Calculated properties

Within Boltzmann transport with scattering in proportion to the density of states (r2SCAN's bands fitted to HSE06's, with spin-orbit coupling), zinc-blende GeSi (F-43m) (temperature: 600, bands: hse06, doping: 19) is found to have an n-type Seebeck coefficient S (10¹⁹ cm⁻³, 600 K, DOS-proportional scattering) of -351 uV/K and a thermoelectric power for 10¹⁹ holes/cm³ at 600 K in the DOS scattering model of 269 uV/K.